{"compound": "BaNi2Si4", "space_group": "I4/mmm, tetragonal", "method": "r²SCAN", "unit cell volume [Å³]": 269.6, "number of atoms in the cell": 14, "volume per atom [Å³]": 19.26}